GaAs0.75P0.25/AlAs on AlAs(001)
functional: HSE06 + spin-orbit coupling
conduction band step from GaAs$_{0.75}$P$_{0.25}$ to AlAs: -0.010 eV
valence band step from AlAs to GaAs$_{0.75}$P$_{0.25}$: 0.535 eV
calculated band gap E$_{g}$ of GaAs$_{0.75}$P$_{0.25}$: 1.468 eV
calculated band gap E$_{g}$ of AlAs: 1.992 eV

Si0.09375Ge0.90625/Hg0.5Zn0.5S0.75Se0.25 on Ge(110)
functional: HSE06 + spin-orbit coupling
remark: this method failed a lab check: barrier for electrons
conduction band step from Si$_{0.09375}$Ge$_{0.90625}$ to Hg$_{0.5}$Zn$_{0.5}$S$_{0.75}$Se$_{0.25}$: -0.683 eV

GaSb$_{0.625}$As$_{0.375}$/Ga$_{0.8125}$In$_{0.1875}$As interface on a (001) InP substrate
functional: HSE06 + spin-orbit coupling
conduction band step from GaSb0.625As0.375 to Ga0.8125In0.1875As: -0.421 eV
valence band step from Ga0.8125In0.1875As to GaSb0.625As0.375: 0.399 eV
calculated band gap E$_{g}$ of GaSb0.625As0.375: 0.648 eV
calculated band gap E$_{g}$ of Ga0.8125In0.1875As: 0.626 eV

Ge/ZnS0.3125Se0.6875 on Ge(110)
functional: HSE06 + spin-orbit coupling
remark: this method failed a lab check: barrier for electrons
conduction band step from Ge to ZnS$_{0.3125}$Se$_{0.6875}$: 0.018 eV

Si/Ge$_{0.75}$Si$_{0.25}$ interface on a (001) Si$_{0.75}$Ge$_{0.25}$ substrate
functional: HSE06 + spin-orbit coupling
conduction band step from Si to Ge0.75Si0.25: 0.428 eV
valence band step from Ge0.75Si0.25 to Si: -0.661 eV
calculated band gap E$_{g}$ of Si: 0.961 eV
calculated band gap E$_{g}$ of Ge0.75Si0.25: 0.728 eV

Al$_{0.5625}$In$_{0.4375}$P/In$_{0.25}$Al$_{0.25}$Ga$_{0.5}$As interface on a (110) GaAs substrate
functional: HSE06 + spin-orbit coupling
conduction band step from Al0.5625In0.4375P to In0.25Al0.25Ga0.5As: -0.010 eV
valence band step from In0.25Al0.25Ga0.5As to Al0.5625In0.4375P: -0.790 eV
calculated band gap E$_{g}$ of Al0.5625In0.4375P: 2.196 eV
calculated band gap E$_{g}$ of In$_{0.25}$Al$_{0.25}$Ga$_{0.5}$As: 1.396 eV

Al$_{0.9375}$Ga$_{0.0625}$P$_{0.75}$Sb$_{0.25}$/GaP$_{0.875}$As$_{0.125}$ interface on a (110) GaP substrate
functional: HSE06 + spin-orbit coupling
conduction band step from Al0.9375Ga0.0625P0.75Sb0.25 to GaP0.875As0.125: 0.880 eV
valence band step from GaP0.875As0.125 to Al0.9375Ga0.0625P0.75Sb0.25: 0.284 eV
calculated band gap E$_{g}$ of Al$_{0.9375}$Ga$_{0.0625}$P$_{0.75}$Sb$_{0.25}$: 0.921 eV
calculated band gap E$_{g}$ of GaP0.875As0.125: 2.09 eV

Ge$_{0.78125}$Si$_{0.21875}$/Si$_{0.84375}$Ge$_{0.125}$Sn$_{0.03125}$ interface on a (001) Si substrate
functional: HSE06 + spin-orbit coupling
conduction band step from Ge0.78125Si0.21875 to Si0.84375Ge0.125Sn0.03125: -0.255 eV
valence band step from Si0.84375Ge0.125Sn0.03125 to Ge0.78125Si0.21875: 0.559 eV
calculated band gap E$_{g}$ of Ge0.78125Si0.21875: 0.590 eV
calculated band gap E$_{g}$ of Si$_{0.84375}$Ge$_{0.125}$Sn$_{0.03125}$: 0.894 eV

β-Al0.25Ga1.75O3/β-Al0.25In0.5Ga1.25O3 on β-Al0.75In0.5Ga0.75O3(010)
functional: a dielectric-dependent hybrid + spin-orbit coupling
conduction band step from β-Al$_{0.25}$Ga$_{1.75}$O$_{3}$ to β-Al$_{0.25}$In$_{0.5}$Ga$_{1.25}$O$_{3}$: -0.428 eV
calculated band gap E$_{g}$ of β-Al$_{0.25}$Ga$_{1.75}$O$_{3}$: 5.06 eV
calculated band gap E$_{g}$ of β-Al$_{0.25}$In$_{0.5}$Ga$_{1.25}$O$_{3}$: 4.56 eV

In$_{0.125}$Al$_{0.25}$Ga$_{0.625}$As$_{0.25}$P$_{0.25}$Sb$_{0.5}$/Hg$_{0.25}$Zn$_{0.375}$Mg$_{0.375}$S$_{0.4375}$Se$_{0.5625}$ interface on a (110) InP substrate
functional: HSE06 + spin-orbit coupling
remark: this method failed a lab check: barrier for electrons
conduction band step from In$_{0.125}$Al$_{0.25}$Ga$_{0.625}$As$_{0.25}$P$_{0.25}$Sb$_{0.5}$ to Hg$_{0.25}$Zn$_{0.375}$Mg$_{0.375}$S$_{0.4375}$Se$_{0.5625}$: -0.562 eV

β-Ga$_{2}$O$_{3}$/β-AlGaO$_{3}$ interface on a ($\bar{2}$01) β-Al$_{0.25}$Ga$_{1.75}$O$_{3}$ substrate
functional: a dielectric-dependent hybrid + spin-orbit coupling
conduction band step from β-Ga$_{2}$O$_{3}$ to β-AlGaO$_{3}$: 0.856 eV
calculated band gap E$_{g}$ of β-Ga$_{2}$O$_{3}$: 5.118 eV
calculated band gap E$_{g}$ of β-AlGaO$_{3}$: 6.143 eV

PbTi$_{0.5}$Sn$_{0.5}$O$_{3}$/LaY$_{0.5}$Al$_{0.5}$O$_{3}$ interface on a (001) SrTiO$_{3}$ substrate
functional: a dielectric-dependent hybrid + spin-orbit coupling
remark: this method failed a lab check: barrier for electrons
conduction band step from PbTi0.5Sn0.5O3 to LaY0.5Al0.5O3: 2.58 eV